Cl6 Fe1 Fr2 Mn1 (space group P-3m1, no. 164) by r2SCAN+U+rVV10 -> volumetric mass density 4.54 g/cm3, decomposition energy ΔEd (compound minus competing phases) -1 meV atom⁻¹
Br1 Sc1 Se1 (space group P3m1, no. 156) by r2SCAN+rVV10 -> volumetric mass density 4.24 g/cm3, decomposition energy ΔEd (compound minus competing phases) 42 meV atom⁻¹, cohesive energy Ec 4.72 eV atom⁻¹
K1 O3 V1 (space group Pbcm, no. 57) by r2SCAN+rVV10 -> volumetric mass density 3.02 g/cm3, decomposition energy ΔEd (compound minus competing phases) -21 meV atom⁻¹, cohesive energy Ec 5.45 eV atom⁻¹; vs lab value: density 2.848 g/cm³ (orthorhombic, calculated from measured cell, X-ray density)
Ga3 Ru1 Y1 (space group Pm-3m, no. 221) by r2SCAN -> volumetric mass density 7.63 g/cm3, decomposition energy ΔEd (compound minus competing phases) 12 meV atom⁻¹, cohesive energy Ec 4.42 eV atom⁻¹, density of states at the Fermi level 0.33 per eV per atom
Be4 C4 Ca1 La1 (space group P4/mmm, no. 123) by r2SCAN -> volumetric mass density 4.26 g/cm3, decomposition energy ΔEd (compound minus competing phases) 261 meV atom⁻¹, cohesive energy Ec 5.18 eV atom⁻¹, density of states at the Fermi level 0.30 per eV per atom
C2 Cd1 N2 (space group P-3m1, no. 164) by r2SCAN -> volumetric mass density 3.04 g/cm3, decomposition energy ΔEd (compound minus competing phases) 689 meV atom⁻¹, cohesive energy Ec 4.50 eV atom⁻¹; vs lab value: C2 Cd1 N2 (cubic, Pn-3m): density 2.23 g/cm³ (298 K)
Na4InVO6 (space group Cm) by PBEsol -> volumetric mass density 3.292 g/cm3, average nearest-neighbor distance ⟨dNN⟩ 1.980 Å, lattice parameter along the a axis 6.406 Å, cell parameter along the b axis 11.42 Å, cell parameter along the c axis 4.879 Å, β (conventional cell) 90.14 deg
As1 Ge1 La2 (space group I41/amd, no. 141) by r2SCAN -> volumetric mass density 5.85 g/cm3, decomposition energy ΔEd (compound minus competing phases) 117 meV atom⁻¹, cohesive energy Ec 4.93 eV atom⁻¹, density of states at the Fermi level 0.70 per eV per atom
Cu2Pt3S4 (space group P21/c) by r2SCAN+rVV10 -> volumetric mass density 9.26 g/cm3, decomposition energy ΔEd (compound minus competing phases) 8 meV atom⁻¹, cohesive energy Ec 4.74 eV atom⁻¹
ordered Cs0.625Na0.375Br (space group Pmmm, no. 47) by r2SCAN+rVV10 -> volumetric mass density 3.78 g/cm3, decomposition energy ΔEd (compound minus competing phases) 74 meV atom⁻¹, cohesive energy Ec 3.08 eV atom⁻¹
TlAgCdSe2 (space group I-4m2) by r2SCAN+rVV10 -> volumetric mass density 7.63 g/cm3, decomposition energy ΔEd (compound minus competing phases) 45 meV atom⁻¹, cohesive energy Ec 2.88 eV atom⁻¹
Mn2TcO4 (space group Imma) by r2SCAN+U -> volumetric mass density 5.37 g/cm3, decomposition energy ΔEd (compound minus competing phases) -5 meV atom⁻¹
Hf1 Hg1 N2 (space group R-3m, no. 166) by r2SCAN+rVV10 -> volumetric mass density 11.39 g/cm3, decomposition energy ΔEd (compound minus competing phases) 279 meV atom⁻¹, cohesive energy Ec 5.13 eV atom⁻¹
cubic double perovskite Ba2LuBiO6 by r2SCAN+rVV10 -> volumetric mass density 8.10 g/cm3, decomposition energy ΔEd (compound minus competing phases) -99 meV atom⁻¹, cohesive energy Ec 5.58 eV atom⁻¹
As1 I1 Te1 (space group P21/m, no. 11) by r2SCAN+D4 -> volumetric mass density 5.46 g/cm3, decomposition energy ΔEd (compound minus competing phases) -30 meV atom⁻¹
La2Ni2In (space group Cmmm) by r2SCAN -> volumetric mass density 7.33 g/cm3, decomposition energy ΔEd (compound minus competing phases) -12 meV atom⁻¹, cohesive energy Ec 4.37 eV atom⁻¹, density of states at the Fermi level 0.65 per eV per atom